Computed values

DFT (r2SCAN) predicts that La2MgGeO6 [R-3] has a unit cell volume (hexagonal axes, 30 atoms) of 351.9 Å³ and a volume per atom of 11.73 Å³.
DFT (r2SCAN) predicts that Lu2In3 [P4/m] has a unit cell volume (Z = 2) of 244.3 Å³.
AM05 predicts that B20 NiSi [P213] has a cell volume V of 88.90 Å³ and a number of formula units Z of 4.
DFT (r2SCAN) gives the Ta-Al compound TaAl5 [P6322] a cell volume (12 atoms) of 190.9 Å³.
rev-vdW-DF2 gives InGaS2 (indium gallium sulfide) [Cm] a cell volume (8 atoms) of 177.2 Å³ and a volume per atom of 22.15 Å³.
DFT (r2SCAN) gives ZrHfLu2N2O4 [C2] a unit-cell volume of 258.0 Å³, a number of formula units Z of 2 and a volume per atom of 12.90 Å³.
DFT (r2SCAN) gives BaAu10Sb [Pmmm] a conventional cell volume (Z = 1) of 256.3 Å³.
DFT (PBE) predicts that orthorhombic NiTiSi [Pnma] has a volume of the unit cell (12 atoms) of 158.6 Å³.
GFN1-xTB (tight binding) gives Mo4S5Se3 [P3m1] (remark: doubtful: it relaxed to a cell whose proportions differ from the given one's by over 8%) a cell volume of 224.5 Å³, a number of formula units Z of 1 and a volume per atom of 18.71 Å³.
PET-OMat-S (machine-learned potential) gives NaInS2 [R-3m] a unit cell volume (hexagonal axes) of 259.3 Å³ and a number of formula units Z of 3.
DFT (r2SCAN) predicts that cubic perovskite CaCsH3 has a cell volume V (5 atoms) of 97.55 Å³ and a volume per atom of 19.51 Å³.
DFT (r2SCAN) predicts that HfNbTi2O8 (hafnium niobium titanium oxide) [Pmmm] has a unit cell volume of 136.1 Å³ and a number of atoms in the cell of 12.